{"compound": "tetragonal intermetallic InMo", "space_group": "P4/nmm", "method": "PBEsol+DMFT", "electronic specific heat coefficient [mJ/(mol K²)]": 2.650}
{"compound": "hexagonal TiAs (titanium monoarsenide)", "space_group": "P-6m2", "system": "(0001) in-plane biaxial strain of -3%", "method": "PBEsol+DMFT", "electronic specific heat coefficient [mJ/(mol K²)]": 9.352}
{"compound": "tetragonal intermetallic IrRh2Zn", "space_group": "I4/mmm", "method": "PBEsol+DMFT", "electronic specific heat coefficient [mJ/(mol K²)]": 7.456}
{"compound": "cubic Fe (elemental iron)", "space_group": "Fm-3m", "experiment": "Fe (Im-3m): Sommerfeld coefficient = 5.02 mJ/(mol K²) (low-temperature linear term, rough value)", "method": "PBEsol+DMFT", "electronic specific heat coefficient [mJ/(mol K²)]": 7.422}
{"compound": "cubic intermetallic MgTiFe4", "space_group": "F-43m", "system": "+1% uniaxial deformation along [111]", "method": "PBEsol+DMFT", "electronic specific heat coefficient [mJ/(mol K²)]": 66.78}
{"compound": "cubic intermetallic PtRhAl2", "space_group": "Fm-3m", "method": "PBEsol+DMFT", "electronic specific heat coefficient [mJ/(mol K²)]": 6.028}
{"compound": "2H-niobium(IV) selenide (NbSe2)", "system": "(0001) in-plane biaxial strain of +1.5%", "experiment": "unstrained NbSe2 (2H, P63/mmc): Sommerfeld coefficient = 18.51 mJ/(mol K²)", "method": "PBEsol+DMFT", "electronic specific heat coefficient [mJ/(mol K²)]": 9.087}
{"compound": "orthorhombic intermetallic La2Ni2Zn", "space_group": "Immm", "method": "PBEsol+DMFT", "electronic specific heat coefficient [mJ/(mol K²)]": 9.290}
{"compound": "tetragonal intermetallic Sc2FeAl4Sn2", "space_group": "I4/mmm", "method": "PBEsol+DMFT", "electronic specific heat coefficient [mJ/(mol K²)]": 6.615}
{"compound": "Ti4IrCo", "space_group": "P4/mmm", "system": "+2.4% shear strain between [100] and [001]", "method": "PBEsol+DMFT", "electronic specific heat coefficient [mJ/(mol K²)]": 10.560}
{"compound": "monoclinic hafnium niobium vanadium nitride Hf2NbVN4", "space_group": "Cm", "method": "PBEsol+DMFT", "electronic specific heat coefficient [mJ/(mol K²)]": 7.568}
{"compound": "monoclinic Sr2Fe2CP2", "space_group": "C2/m", "method": "PBEsol+DMFT", "electronic specific heat coefficient [mJ/(mol K²)]": 13.062}
{"compound": "VIr2Zn", "space_group": "P4/mmm", "method": "PBEsol+DMFT", "electronic specific heat coefficient [mJ/(mol K²)]": 9.520}
{"compound": "orthorhombic ordered Zr0.5Ti2.5N4", "space_group": "Cmmm", "method": "PBEsol+DMFT", "electronic specific heat coefficient [mJ/(mol K²)]": 2.058}
{"compound": "intermetallic Nb8Pd", "system": "(001) thin film, film thickness ~14 Å, {110}-oriented with respect to the parent cubic axes, Zr in place of the outermost Nb", "method": "PBEsol+DMFT", "electronic specific heat coefficient [mJ/(mol K²)]": 30.960}
{"compound": "monoclinic tantalum vanadium nitride TaV5N3", "space_group": "Cm", "method": "PBEsol+DMFT", "electronic specific heat coefficient [mJ/(mol K²)]": 14.355}